{"formula": "Cd2Hg2SSeTe2", "sg": "Pmm2", "xc": "Stillinger-Weber (force field)", "unit cell volume (8 atoms) [Å³]": 239.1}
{"formula": "cubanite (CuFe2S3)", "sg": "Pnma, no. 62", "xc": "rev-vdW-DF2", "volume of the conventional unit cell (24 atoms) [Å³]": 422.4}
{"formula": "Al5InN6", "sg": "P31m, no. 157", "xc": "LDA", "conventional cell volume [Å³]": 131.2, "number of formula units Z": 1, "volume per atom [Å³]": 10.93}
{"formula": "Rb2CdF6", "sg": "Fm-3m", "xc": "AM05", "unit cell volume (Z = 4) [Å³]": 681.7}
{"formula": "BeMnSSe", "sg": "Pmm2, no. 25", "xc": "SevenNet-l3i5 (machine-learned potential)", "remark": "not the ground state", "volume of the unit cell [Å³]": 80.06, "number of formula units Z": 1}
{"formula": "CsF6HfK", "sg": "P3m1, no. 156", "xc": "PBEsol", "volume of the unit cell (9 atoms) [Å³]": 159.7}
{"formula": "Cs3KAg2H6", "sg": "P-3m1", "xc": "r2SCAN+rVV10", "conventional cell volume (12 atoms) [Å³]": 291.8, "volume per atom [Å³]": 24.32}
{"formula": "Fe3MnNi8", "sg": "Fmmm, no. 69", "xc": "PET-OMat-S (machine-learned potential)", "unit cell volume [Å³]": 537.1, "number of formula units Z": 4}
{"formula": "Ga2MgMn6Sn4", "sg": "P6/mmm, no. 191", "xc": "PBE", "unit-cell volume (Z = 1) [Å³]": 218.1}
{"formula": "AuIn8Sb", "sg": "C222, no. 21", "xc": "SevenNet-l3i5 (machine-learned potential)", "volume of the unit cell (20 atoms) [Å³]": 550.4, "volume per atom [Å³]": 27.52}
{"formula": "GeHfTe", "sg": "P4/nmm, no. 129", "xc": "r2SCAN+rVV10", "unit cell volume [Å³]": 126.9, "number of formula units Z": 2}
{"formula": "Al2LuO6Ti", "sg": "P4/mmm, no. 123", "xc": "SevenNet-0 (machine-learned potential)", "volume of the unit cell [Å³]": 96.70, "number of atoms in the cell": 10, "volume per atom [Å³]": 9.670}
{"formula": "Mo2P4TaTi", "sg": "Amm2, no. 38", "xc": "BEEF-vdW", "cell volume V [Å³]": 240.5, "number of formula units Z": 2}
{"formula": "AgCu2", "sg": "I4/mmm, no. 139", "xc": "r2SCAN", "cell volume V [Å³]": 241.4, "number of formula units Z": 6}
{"formula": "Ga2IrZn", "sg": "P4_2nm, no. 102", "xc": "r2SCAN", "unit cell volume [Å³]": 283.4, "number of atoms in the cell": 16}
{"formula": "Cl2Cs2F4Rh", "sg": "I4/mmm, no. 139", "xc": "PBEsol", "volume of the conventional unit cell [Å³]": 412.9, "number of formula units Z": 2}
{"formula": "zinc-blende AlAs", "sg": "F-43m", "xc": "LDA", "volume of the unit cell (Z = 4) [Å³]": 179.0, "volume per atom [Å³]": 22.38}
{"formula": "O6SnTiZn2", "sg": "R3, no. 146", "xc": "HSE06", "conventional cell volume (hexagonal axes) [Å³]": 320.8, "number of formula units Z": 3, "volume per atom [Å³]": 10.69}
{"formula": "YIrAl", "sg": "P-62m", "xc": "PBEsol", "unit cell volume (9 atoms) [Å³]": 168.2}
{"formula": "PdPt2Si4Ti", "sg": "Pm, no. 6", "xc": "PET-OMat-S (machine-learned potential)", "unit cell volume (Z = 1) [Å³]": 122.9, "volume per atom [Å³]": 15.36}
{"formula": "Pd3Zr", "sg": "Pm-3m, no. 221", "xc": "EAM (force field)", "unit cell volume (4 atoms) [Å³]": 68.54}
{"formula": "Ac11RaSb4Te8", "sg": "P-3m1, no. 164", "xc": "r2SCAN+rVV10", "unit cell volume (24 atoms) [Å³]": 920.2}
{"formula": "CdCu4Sc", "sg": "F-43m, no. 216", "xc": "r2SCAN+SOC", "unit cell volume (Z = 4) [Å³]": 341.7}
{"formula": "CaF7Ta", "sg": "Cmcm, no. 63", "xc": "HSE06", "unit cell volume (Z = 4) [Å³]": 631.8}